Formula; Symmetry; Theory; Result
Cu₉Tl₂Se₆; P4/mmm, No. 123; r2SCAN+rVV10; unit cell volume (Z = 1) 309.7 Å³
Co7NiGe4; C2/m; GGA-PBEsol; "unit cell volume 266.8 Å³; number of atoms in the cell 24"